According to r²SCAN, Rb2NaMnBr6 (#225) has a mean atomic spin moment of manganese including its induced spin density of 3.99 μ_B.

At the r²SCAN level, V2MoIr (#123) shows a mean atomic spin moment of vanadium including its induced spin density of 0.41 μ_B.

According to r²SCAN, Hf6FeSn2 (#189) has a mean atomic spin moment of iron including its induced spin density of 0.88 μ_B.